Compound; Space group; System; Method; Result; experiment
HfOTi2; Cmmm; -; PET-OMAD-S (machine-learned potential); "lowest zone-center optical phonon frequency (negative if imaginary) 146.7 cm⁻¹; average linear CTE at 300 K 9.709 10⁻⁶/K; thermodynamic Grüneisen parameter γth at 300 K 1.575; isobaric heat capacity at 300 K 87.12 J/(mol K); S(298.15 K) 99.84 J/(mol K)"; -
MoSe3TeZr; P3m1; external pressure of 2 GPa; PBEsol+DMFT; electronic heat capacity coefficient 5.178 mJ/(mol K²); -
GeO4Rh; Cmmm; uniaxially strained by +2% along [010]; PBEsol+DMFT; electronic heat capacity coefficient 14.502 mJ/(mol K²); -
Hg2Na; P6/mmm; -; r²SCAN; "energy above the convex hull 0.0 meV/atom; crystal binding energy relative to isolated atoms 0.94 eV per atom; electronic density of states at the Fermi level N(EF) 0.32 per eV per atom; band value of the electronic specific heat coefficient 2.28 mJ/(mol K²); crystallographic density Dx 9.67 g/cm^3; formation energy E_f calculated with spin–orbit coupling (SOC) -0.296 eV per atom"; density = 9.96 g/cm³ (modified AlB2 type, X-ray density from lattice parameters), formation enthalpy = -76.4 kJ/mol, or -0.264 eV/atom (298 K)
Hf4RhZr; P4/mmm; -; r²SCAN; "energy above the convex hull 41 meV/atom; crystal binding energy relative to isolated atoms 6.38 eV per atom; electronic density of states at the Fermi level N(EF) 0.89 per eV per atom; band value of the electronic specific heat coefficient 12.66 mJ/(mol K²); crystallographic density Dx 12.13 g/cm^3; formation energy E_f calculated with spin–orbit coupling (SOC) -0.292 eV per atom"; -
Ni2Sr2Zn3; C2/m; -; r²SCAN; "energy above the convex hull 30 meV/atom; crystal binding energy relative to isolated atoms 2.67 eV per atom; electronic density of states at the Fermi level N(EF) 0.51 per eV per atom; band value of the electronic specific heat coefficient 8.47 mJ/(mol K²); crystallographic density Dx 5.82 g/cm^3"; -
Ba2K3S6U; C2/m; -; r2SCAN+rVV10; "vibrational entropy S_vib at T = 50 K 56 J/(mol K); vibrational entropy S_vib at T = 100 K 161 J/(mol K); vibrational entropy S_vib at T = 200 K 325 J/(mol K); vibrational entropy S_vib at T = 298 K 436 J/(mol K); vibrational entropy S_vib at T = 600 K 638 J/(mol K); vibrational entropy S_vib at T = 1000 K 791 J/(mol K)"; -
Nb5V; C2/m; -; r²SCAN; "energy above the convex hull 37 meV/atom; crystal binding energy relative to isolated atoms 6.12 eV per atom; electronic density of states at the Fermi level N(EF) 1.18 per eV per atom; band value of the electronic specific heat coefficient 16.68 mJ/(mol K²); crystallographic density Dx 8.17 g/cm^3"; -
AlCuEr; P-62m; -; r²SCAN; "energy above the convex hull 0.0 meV/atom; electronic density of states at the Fermi level N(EF) 0.58 per eV per atom; band value of the electronic specific heat coefficient 4.08 mJ/(mol K²); crystallographic density Dx 7.76 g/cm^3"; -
Al2GeS; I-42d; -; r2SCAN, harmonic, at constant volume; harmonic heat capacity at 298 K by r2SCAN 87.2 J/(mol K); -
MoPt3; P4/mmm; -; PET-OMAD-S (machine-learned potential); "lowest zone-center optical phonon frequency (negative if imaginary) 79.17 cm⁻¹; average linear CTE at 300 K 9.869 10⁻⁶/K; thermodynamic Grüneisen parameter γth at 300 K 3.003; isobaric heat capacity at 300 K 98.52 J/(mol K); S(298.15 K) 149.92 J/(mol K)"; -
BTaW2; Cmcm; -; r2SCAN, harmonic; "ω_upper/ω_lower of the lowest phonon gap (r2SCAN, 1 for no gap) 2.18; zero-point energy (ZPE) calculated with r2SCAN 50.8 meV/atom; r2SCAN vibrational entropy at 298 K 101.2 J/(mol K)"; -
HfSnTi2; Cmcm; -; r²SCAN; "energy above the convex hull 0.0 meV/atom; crystal binding energy relative to isolated atoms 5.09 eV per atom; electronic density of states at the Fermi level N(EF) 0.36 per eV per atom; band value of the electronic specific heat coefficient 3.40 mJ/(mol K²); crystallographic density Dx 8.49 g/cm^3; formation energy E_f calculated with spin–orbit coupling (SOC) -0.345 eV per atom"; -
Sc2S3; P-3m1; -; r2SCAN+rVV10; "CV at 50 K 19.5 J/(mol K); CV at 100 K 57.5 J/(mol K); CV at 200 K 98.0 J/(mol K); CV at 298 K 111.0 J/(mol K); CV at 600 K 121.0 J/(mol K); CV at 1000 K 123.5 J/(mol K)"; -
DyGaZn; P63/mmc; -; r²SCAN; "energy above the convex hull 29 meV/atom; electronic density of states at the Fermi level N(EF) 0.38 per eV per atom; band value of the electronic specific heat coefficient 2.73 mJ/(mol K²); crystallographic density Dx 8.29 g/cm^3"; -
Te; C2/m; -; r2SCAN+rVV10; "energy above the convex hull 57 meV/atom; crystal binding energy relative to isolated atoms 2.45 eV per atom; electronic density of states at the Fermi level N(EF) 0.16 per eV per atom; band value of the electronic specific heat coefficient 0.38 mJ/(mol K²); crystallographic density Dx 6.62 g/cm^3; formation energy E_f calculated with spin–orbit coupling (SOC) 0.052 eV per atom"; "Te (P3121): cohesive energy = 196.6 kJ/mol (sublimation enthalpy at 298 K); Te (amorphous): formation enthalpy = 2.7 kcal/mol (298 K, amorphous precipitate); Te (hexagonal (trigonal symmetry), P3121): density = 6.24 g/cm³ (298 K)"
La3Pt4; R-3; -; r²SCAN; "CV at 50 K 113.4 J/(mol K); CV at 100 K 154.7 J/(mol K); CV at 200 K 169.4 J/(mol K); CV at 298 K 172.2 J/(mol K); CV at 600 K 174.3 J/(mol K); CV at 1000 K 174.3 J/(mol K)"; -
CaFeOsP2; I-4m2; -; PBEsol+DMFT; electronic heat capacity coefficient 5.420 mJ/(mol K²); -
Ag2GaAl; C2/c; -; r²SCAN; "energy above the convex hull 38 meV/atom; crystal binding energy relative to isolated atoms 3.05 eV per atom; electronic density of states at the Fermi level N(EF) 0.26 per eV per atom; band value of the electronic specific heat coefficient 2.48 mJ/(mol K²); crystallographic density Dx 7.79 g/cm^3"; -
Pd6Zn2B; -; (111) film, about 9 Å thick (on the ordered crystal's own axes), with Ni for the outermost Pd; PBEsol+DMFT; electronic heat capacity coefficient 18.882 mJ/(mol K²); -
In4Te3; Pnnm; -; r2SCAN+rVV10; "vibrational entropy S_vib at T = 50 K 79.1 J/(mol K); vibrational entropy S_vib at T = 100 K 168.0 J/(mol K); vibrational entropy S_vib at T = 200 K 278.6 J/(mol K); vibrational entropy S_vib at T = 298 K 346.5 J/(mol K); vibrational entropy S_vib at T = 600 K 466.9 J/(mol K); vibrational entropy S_vib at T = 1000 K 555.8 J/(mol K)"; -
CeY3Ru3; R3m; -; r²SCAN; "energy above the convex hull 18 meV/atom; crystal binding energy relative to isolated atoms 5.43 eV per atom; electronic density of states at the Fermi level N(EF) 0.52 per eV per atom; band value of the electronic specific heat coefficient 8.54 mJ/(mol K²); crystallographic density Dx 7.69 g/cm^3"; -
LaRh4Si4Sm; Cmmm; +0.5% (010) biaxial strain; PBEsol+DMFT; electronic heat capacity coefficient 13.97 mJ/(mol K²); -
CoPtSe4; P2/m; ε = +3% along [010], all other strain components zero; PBEsol+DMFT; electronic heat capacity coefficient 4.392 mJ/(mol K²); -
Ba4Bi3KO; I4/mcm; -; r2SCAN+rVV10; "CV at 50 K 134.1 J/(mol K); CV at 100 K 185.4 J/(mol K); CV at 200 K 211.5 J/(mol K); CV at 298 K 218.7 J/(mol K); CV at 600 K 223.2 J/(mol K); CV at 1000 K 224.1 J/(mol K)"; -
CuTcI6; C2/m; -; r2SCAN+rVV10; "energy above the convex hull 51 meV/atom; crystal binding energy relative to isolated atoms 2.58 eV per atom; electronic density of states at the Fermi level N(EF) 0.35 per eV per atom; band value of the electronic specific heat coefficient 6.72 mJ/(mol K²); crystallographic density Dx 5.67 g/cm^3; formation energy E_f calculated with spin–orbit coupling (SOC) -0.142 eV per atom"; -
Hf3NbPd8; Immm; -; PBEsol+DMFT; electronic heat capacity coefficient 15.71 mJ/(mol K²); -
CaPdSn; P-62m; -; r²SCAN; "energy above the convex hull 38 meV/atom; crystal binding energy relative to isolated atoms 3.95 eV per atom; electronic density of states at the Fermi level N(EF) 0.43 per eV per atom; band value of the electronic specific heat coefficient 3.03 mJ/(mol K²); crystallographic density Dx 6.57 g/cm^3; formation energy E_f calculated with spin–orbit coupling (SOC) -0.802 eV per atom"; -
F2O6P2Pt; P-3; -; r2SCAN+rVV10; "CV at 50 K 26 J/(mol K); CV at 100 K 70 J/(mol K); CV at 200 K 135 J/(mol K); CV at 298 K 176 J/(mol K); CV at 600 K 235 J/(mol K); CV at 1000 K 258 J/(mol K)"; -
CuNbO3; R3c; -; r2SCAN+U, harmonic; "ω_upper/ω_lower of the lowest-lying phonon gap (r2SCAN+U, 1 if none) 1.07; phonon zero-point energy EZP from r2SCAN with a Hubbard U correction 57.7 meV/atom; phonon entropy at 298 K calculated with r²SCAN+U 119.5 J/(mol K)"; -
PdPtZr4; P4/mcc; -; r²SCAN; "energy above the convex hull 7 meV/atom; crystal binding energy relative to isolated atoms 6.07 eV per atom; electronic density of states at the Fermi level N(EF) 1.03 per eV per atom; band value of the electronic specific heat coefficient 14.58 mJ/(mol K²); crystallographic density Dx 9.11 g/cm^3; formation energy E_f calculated with spin–orbit coupling (SOC) -0.652 eV per atom"; -
Cs2O3Zr; Cmcm; -; r²SCAN; "CV at 50 K 52.2 J/(mol K); CV at 100 K 82.2 J/(mol K); CV at 200 K 112.8 J/(mol K); CV at 298 K 128.4 J/(mol K); CV at 600 K 143.4 J/(mol K); CV at 1000 K 147.0 J/(mol K)"; -